First-principles data

DFT (PBE) run on tetragonal Be1 F4 H2 (#122) finished: volume of the unit cell = 420.0 Å³, number of formula units Z = 4, volume per atom = 15.00 Å³
DFT-LDA run on orthorhombic Al1 Cu1 Mg1 (#62) finished: volume of the unit cell = 185.0 Å³, number of atoms in the cell = 12
DFT-LDA run on rhombohedral Ba1 F6 Pb1 (#166) finished: unit cell volume (hexagonal axes, 24 atoms) = 355.0 Å³
SevenNet-0+D3(BJ) (machine-learned potential) run on monoclinic Al2 Cd2 F2 Ge1 O8 Si1 (#5) finished: volume of the unit cell (32 atoms) = 354.2 Å³
r2SCAN+rVV10 run on monoclinic Bi1 Ca2 In1 Sb1 (#11) finished: volume of the unit cell (Z = 2) = 306.4 Å³
GFN1-xTB (tight binding) run on hexagonal Sn (#194) finished: unit-cell volume = 275.8 Å³, number of atoms in the cell = 8
rMS-RPBEl run on tetragonal Fe2 Ge1 Si1 (#123) finished: unit cell volume = 44.18 Å³, number of formula units Z = 1, volume per atom = 11.04 Å³
rVV10 run on monoclinic C₇H₈N₄Te (#4) finished: unit cell volume (40 atoms) = 438.8 Å³
TM run on tetragonal Co1 Ga1 Zr4 (#97) finished: unit cell volume (12 atoms) = 226.8 Å³
PBE+D3(BJ) run on trigonal Al2 Ga6 Se7 Te1 (#156) finished: volume of the unit cell = 403.7 Å³, number of formula units Z = 1
r2SCAN+rVV10 run on triclinic C4 O5 Zr1 (#1) finished: volume of the conventional unit cell (Z = 1) = 127.6 Å³
PET-OMat-S (machine-learned potential) run on tetragonal Al1 Co6 Nb1 (#123) finished: volume of the unit cell (Z = 1) = 93.76 Å³
MACE-MPA-0+D3(BJ) (machine-learned potential) run on YTaO4 (Cmc21) finished: volume of the unit cell (Z = 4) = 321.6 Å³
TPSS run on B1 SrSe finished: cell volume V (Z = 4) = 248.9 Å³
DFT (PBEsol) run on monoclinic In3 Y2 Zn1 (#8) finished: cell volume (Z = 2) = 277.2 Å³, volume per atom = 23.10 Å³
r2SCAN+rVV10 run on rhombohedral Ag9 Au4 Li3 Te8 (#146) finished: volume of the conventional unit cell (hexagonal axes) = 1658 Å³, number of atoms in the cell = 72